DFT results

rhombohedral Fe<sub>17</sub>Y<sub>2</sub>N<sub>3</sub> (R-3m, rhombohedral) by DFT-r2SCAN → energy above the ground-state hull 116 meV atom⁻¹, cohesive energy 4.90 eV/atom, N(E<sub>F</sub>) 0.41 per eV per atom, unrenormalized Sommerfeld coefficient γ<sub>0</sub> 21.6 mJ/(mol K²), calculated density 7.08 g/cm3
AuIrY<sub>2</sub> (Fm-3m, cubic) by DFT-r2SCAN → energy above the ground-state hull 31 meV atom⁻¹, cohesive energy 5.58 eV/atom, N(E<sub>F</sub>) 0.51 per eV per atom, unrenormalized Sommerfeld coefficient γ<sub>0</sub> 4.76 mJ/(mol K²), calculated density 11 g/cm3, formation energy per atom including spin-orbit coupling -0.880 eV/atom
Al<sub>3</sub>NbTi<sub>2</sub> (Cmmm, orthorhombic) by PBEsol+DMFT → coefficient of the T-linear term in the electronic heat capacity 11.214 mJ/(mol K²)
AgZnF6 (R-3) by DFT-r2SCAN → S<sub>vib</sub> at 50 K 16.8 J/(mol K), S<sub>vib</sub> at 100 K 59.2 J/(mol K), S<sub>vib</sub> at 200 K 142.4 J/(mol K), S<sub>vib</sub> at 298 K 206.4 J/(mol K), S<sub>vib</sub> at 600 K 334.4 J/(mol K), S<sub>vib</sub> at 1000 K 433.6 J/(mol K)
double perovskite TaInCa<sub>2</sub>O<sub>6</sub> by DFT-r2SCAN → Cv (T = 50 K) 29 J/(mol K), Cv (T = 100 K) 86 J/(mol K), Cv (T = 200 K) 161 J/(mol K), Cv (T = 298 K) 198 J/(mol K), Cv (T = 600 K) 234 J/(mol K), Cv (T = 1000 K) 243 J/(mol K)
HfPbO<sub>3</sub> (R3c, rhombohedral) by PET-OMAD-S (machine-learned potential) → α<sub>V</sub>/3 (300 K) 6.679 10⁻⁶/K, Grüneisen parameter at room temperature 0.933, heat capacity C<sub>p</sub> at room temperature 106.35 J/(mol K), entropy S at T = 298.15 K 145.70 J/(mol K)
AlPtBa (Pnma, orthorhombic) by DFT-r2SCAN → energy above the ground-state hull 87 meV atom⁻¹, cohesive energy 4.60 eV/atom, N(E<sub>F</sub>) 0.61 per eV per atom, unrenormalized Sommerfeld coefficient γ<sub>0</sub> 4.32 mJ/(mol K²), calculated density 7.30 g/cm3, formation energy per atom including spin-orbit coupling -0.810 eV/atom
hexagonal NiMg<sub>2</sub> by DFT-r2SCAN → energy above the ground-state hull 0.0 meV atom⁻¹, cohesive energy 2.81 eV/atom, N(E<sub>F</sub>) 0.47 per eV per atom, unrenormalized Sommerfeld coefficient γ<sub>0</sub> 3.30 mJ/(mol K²), calculated density 3.55 g/cm3; vs experiment: density 3.46 g/cm³ (NiMg2 type)
In<sub>0.36</sub>Sn<sub>0.34</sub>Si<sub>0.3</sub>O<sub>1.82</sub> glass by r2SCAN+rVV10 (remark: a learned potential made the glass) → vibrational entropy (300 K) 2.27 k_B per atom, ZPVE 77.2 meV atom⁻¹
β-V<sub>3</sub>S by r2SCAN+DMFT at 600 K with a fixed double counting → spectral weight on magnetic ions normalised to the total at the poorer edge of the DMFT energy gap, assigned 0 if there is no gap or a broad band sets it 0.00 %, electronic heat capacity coefficient by DMFT 6.4 mJ/(mol K²)
Ir<sub>4</sub>MnLa<sub>2</sub>P<sub>3</sub> (P-4m2, tetragonal) by DFT-r2SCAN → energy above the ground-state hull 60 meV atom⁻¹, cohesive energy 6.00 eV/atom, N(E<sub>F</sub>) 0.47 per eV per atom, unrenormalized Sommerfeld coefficient γ<sub>0</sub> 11.0 mJ/(mol K²), calculated density 11.56 g/cm3, formation energy per atom including spin-orbit coupling -1.009 eV/atom
glassy Ni<sub>0.5</sub>B<sub>0.25</sub>W<sub>0.17</sub>Ta<sub>0.08</sub> by DFT-r2SCAN (remark: a learned potential made the glass) → vibrational entropy (300 K) 3.21 k_B per atom, ZPVE 49.1 meV atom⁻¹
AlHg<sub>2</sub>CuSe<sub>4</sub> (I-4, tetragonal) by r2SCAN+rVV10 → Cv (T = 50 K) 84.0 J/(mol K), Cv (T = 100 K) 139.2 J/(mol K), Cv (T = 200 K) 177.6 J/(mol K), Cv (T = 298 K) 188.8 J/(mol K), Cv (T = 600 K) 196.8 J/(mol K), Cv (T = 1000 K) 198.4 J/(mol K)
IrRhNiCr (Pmm2, orthorhombic) by DFT-r2SCAN → energy above the ground-state hull 77 meV atom⁻¹, cohesive energy 5.25 eV/atom, N(E<sub>F</sub>) 0.95 per eV per atom, unrenormalized Sommerfeld coefficient γ<sub>0</sub> 8.96 mJ/(mol K²), calculated density 13.06 g/cm3, formation energy per atom including spin-orbit coupling -0.081 eV/atom
Al<sub>0.65</sub>Si<sub>0.13</sub>Hf<sub>0.12</sub>Sr<sub>0.1</sub>O<sub>1.58</sub> glass by r2SCAN+rVV10 (remark: a learned potential made the glass) → vibrational entropy (300 K) 1.89 k_B per atom, ZPVE 86.3 meV atom⁻¹
Ti4GeN3 (P63/mmc) by DFT-r2SCAN → Cv (T = 50 K) 15.2 J/(mol K), Cv (T = 100 K) 56.8 J/(mol K), Cv (T = 200 K) 121.6 J/(mol K), Cv (T = 298 K) 154.4 J/(mol K), Cv (T = 600 K) 186.4 J/(mol K), Cv (T = 1000 K) 194.4 J/(mol K)
Hf2Rh3Sn2 (R3m) by DFT-r2SCAN → energy above the ground-state hull 0.0 meV atom⁻¹, cohesive energy 5.92 eV/atom, N(E<sub>F</sub>) 0.46 per eV per atom, unrenormalized Sommerfeld coefficient γ<sub>0</sub> 7.56 mJ/(mol K²), calculated density 11.64 g/cm3, formation energy per atom including spin-orbit coupling -0.843 eV/atom
SnBF4 (P21/c) by DFT-r2SCAN → energy above the ground-state hull 78 meV atom⁻¹, cohesive energy 4.72 eV/atom, N(E<sub>F</sub>) 0.01 per eV per atom, unrenormalized Sommerfeld coefficient γ<sub>0</sub> 0.12 mJ/(mol K²), calculated density 4.28 g/cm3, formation energy per atom including spin-orbit coupling -2.558 eV/atom
ZnCu<sub>4</sub>Y<sub>2</sub>Si<sub>3</sub> (P-4m2, tetragonal) by DFT-r2SCAN → energy above the ground-state hull 9 meV atom⁻¹, cohesive energy 4.48 eV/atom, N(E<sub>F</sub>) 0.30 per eV per atom, unrenormalized Sommerfeld coefficient γ<sub>0</sub> 7.1 mJ/(mol K²), calculated density 6.13 g/cm3
Ti<sub>2</sub>HfN (Cmmm, orthorhombic) by DFT-r2SCAN → V(300 K) 14.94 Å³ per atom, density ρ at room temperature 8.01 g/cm3, static bulk modulus 157 GPa, incompressibility at 0 K 155 GPa, incompressibility at room temperature 153 GPa, isobaric heat capacity at room temperature 84.4 J/(mol K)
Ca<sub>5</sub>Ge<sub>3</sub>H (I4/mcm, tetragonal) by DFT-r2SCAN → S<sub>vib</sub> at 50 K 28.8 J/(mol K), S<sub>vib</sub> at 100 K 100.8 J/(mol K), S<sub>vib</sub> at 200 K 215.1 J/(mol K), S<sub>vib</sub> at 298 K 291.6 J/(mol K), S<sub>vib</sub> at 600 K 436.5 J/(mol K), S<sub>vib</sub> at 1000 K 548.1 J/(mol K)
MoNb<sub>2</sub>Ti<sub>3</sub> (P2<sub>1</sub>/m, monoclinic) by DFT-r2SCAN → energy above the ground-state hull 23 meV atom⁻¹, cohesive energy 5.45 eV/atom, N(E<sub>F</sub>) 1.07 per eV per atom, unrenormalized Sommerfeld coefficient γ<sub>0</sub> 15.12 mJ/(mol K²), calculated density 6.93 g/cm3
V<sub>5</sub>CoO<sub>12</sub> (P1, triclinic) by r2SCAN+U → Cv (T = 50 K) 54 J/(mol K), Cv (T = 100 K) 146 J/(mol K), Cv (T = 200 K) 266 J/(mol K), Cv (T = 298 K) 331 J/(mol K), Cv (T = 600 K) 409 J/(mol K), Cv (T = 1000 K) 434 J/(mol K)
Ga<sub>3</sub>Zn<sub>9</sub>W<sub>2</sub> (P-3m1, trigonal) by DFT-r2SCAN → energy above the ground-state hull 0.0 meV atom⁻¹, cohesive energy 2.74 eV/atom, N(E<sub>F</sub>) 0.23 per eV per atom, unrenormalized Sommerfeld coefficient γ<sub>0</sub> 7.7 mJ/(mol K²), calculated density 8.76 g/cm3, formation energy per atom including spin-orbit coupling -0.034 eV/atom
NbTa<sub>2</sub>B<sub>6</sub> (P6/mmm, hexagonal) by DFT-r2SCAN → energy above the ground-state hull 44 meV atom⁻¹, cohesive energy 7.32 eV/atom, N(E<sub>F</sub>) 0.34 per eV per atom, unrenormalized Sommerfeld coefficient γ<sub>0</sub> 7.20 mJ/(mol K²), calculated density 10.48 g/cm3, formation energy per atom including spin-orbit coupling -0.703 eV/atom
Zr3Pd4As4 (Pm) by DFT-r2SCAN → energy above the ground-state hull 0.0 meV atom⁻¹, cohesive energy 5.02 eV/atom, N(E<sub>F</sub>) 0.11 per eV per atom, unrenormalized Sommerfeld coefficient γ<sub>0</sub> 2.9 mJ/(mol K²), calculated density 8.27 g/cm3
LaYNiIr (Amm2) by DFT-r2SCAN → energy above the ground-state hull 52 meV atom⁻¹, cohesive energy 5.53 eV/atom, N(E<sub>F</sub>) 0.59 per eV per atom, unrenormalized Sommerfeld coefficient γ<sub>0</sub> 5.56 mJ/(mol K²), calculated density 9.01 g/cm3, formation energy per atom including spin-orbit coupling -0.564 eV/atom
Zr<sub>2</sub>SiP<sub>3</sub> (P-4m2, tetragonal) by DFT-r2SCAN → energy above the ground-state hull 105 meV atom⁻¹, cohesive energy 5.36 eV/atom, N(E<sub>F</sub>) 0.27 per eV per atom, unrenormalized Sommerfeld coefficient γ<sub>0</sub> 3.78 mJ/(mol K²), calculated density 4.97 g/cm3
PtNbSi<sub>2</sub> (P4/nmm, tetragonal) by PBEsol+DMFT → coefficient of the T-linear term in the electronic heat capacity 5.128 mJ/(mol K²)
IrTiZrHf (Imm2, orthorhombic) by DFT-r2SCAN → energy above the ground-state hull 96 meV atom⁻¹, cohesive energy 6.51 eV/atom, N(E<sub>F</sub>) 0.75 per eV per atom, unrenormalized Sommerfeld coefficient γ<sub>0</sub> 7.04 mJ/(mol K²), calculated density 11.49 g/cm3, formation energy per atom including spin-orbit coupling -0.551 eV/atom
amorphous Si56Al23Mg21 oxide by r2SCAN+rVV10 (remark: a learned potential made the glass) → vibrational entropy (300 K) 1.72 k_B per atom, ZPVE 96.5 meV atom⁻¹
Ni2CuAl (P4/mmm) by PBEsol+DMFT → coefficient of the T-linear term in the electronic heat capacity 2.364 mJ/(mol K²)